* KEuSiS4 (space group P2_1): optB88-vdW magnetic moment 6.00 μB/formula unit
* BaCu3SbO5 (space group C2/c): r²SCAN magnetic moment 0.00 μB/formula unit
* La3Au3Bi4 (space group I-43d): r2SCAN+rVV10 magnetic moment 0.00 μB/formula unit
* TiCl2 (space group Fm-3m): revPBE (remark: another spin order may be lower) magnetic moment 2.00 μB/formula unit
* Mg4CoNiO6 (space group C2/m): BEEF-vdW (remark: another spin order may be lower) magnetic moment 5.00 μB/formula unit
* PtHf2N2Br4 (space group C2/m): r2SCAN+rVV10 magnetic moment 0.00 μB/formula unit
* Hg4Te3S (space group P-4m2): r2SCAN+rVV10 magnetic moment 0.00 μB/formula unit
* IrCo6Ni5 (space group Cmmm): HSE12 magnetic moment 17.38 μB/formula unit
* C40 TaSi2 (space group P6422): vdW-DF-cx magnetic moment 0.00 μB/formula unit
* VFeRuGa (space group F-43m): r²SCAN magnetic moment 0.00 μB/formula unit
* BaAg2GaAs (space group I4mm): r2SCAN+rVV10 magnetic moment 0.00 μB/formula unit
* Zr2VCo2 (space group Immm): revTPSS magnetic moment 0.00 μB/formula unit
* Ag3Al2V3O12 (space group Ia-3d): r²SCAN magnetic moment 0.00 μB/formula unit
* KHg2InO4 (space group P2/m): r²SCAN magnetic moment 0.00 μB/formula unit
* Sr3Fe2AlO8 (space group Pmmm): r²SCAN magnetic moment 0.00 μB/formula unit
* Nd3Te4 (space group I-43d): PBE0 (remark: 4f moments left out) magnetic moment 0.38 μB/formula unit
* Li5In4 (space group P-3m1): r²SCAN magnetic moment 0.00 μB/formula unit
* LiNi2RhO6 (space group Cm): r²SCAN magnetic moment 0.00 μB/formula unit
* HfSe2S (space group Pnma): r2SCAN+rVV10 magnetic moment 0.00 μB/formula unit
* NpCl2F (space group Cm): r2SCAN+rVV10 magnetic moment 4.0 μB/formula unit
* Mg4Sc5Ni (space group P4/mmm): GGA-PBEsol magnetic moment 0.03 μB/formula unit
* Cr5Al2CN2 (space group R-3m): r²SCAN (remark: not the ground state) magnetic moment 8.93 μB/formula unit
* MgBe2N2 (space group I4/mcm): r2SCAN+rVV10 magnetic moment 0.00 μB/formula unit
* KNaO2 (space group P6_3/mmc): B3LYP magnetic moment 0.00 μB/formula unit
* Cr(IO3)3 (space group P63): r²SCAN (remark: the magnetic order is undecided) magnetic moment 3.00 μB/formula unit
* La5Sb4P (space group P6_3/mmc): r2SCAN+rVV10 magnetic moment 0.00 μB/formula unit
* Mg4Hg3PbSi8P16 (space group I-4): r2SCANh magnetic moment 0.00 μB/formula unit
* Al4CO4 (space group Cmc2_1): r2SCAN+rVV10 magnetic moment 0.00 μB/formula unit
* Fe3Ni7 (space group C2/m): r2SCAN+rVV10 magnetic moment 14.14 μB/formula unit
* RuI3 (space group P-31m): MGGAC (remark: another spin order may be lower) magnetic moment 1.00 μB/formula unit
* Rb2Li3InS4 (space group Pmc2_1): r²SCAN magnetic moment 0.00 μB/formula unit
* Fe3Co2Mn (space group P-3m1): WC magnetic moment 12.37 μB/formula unit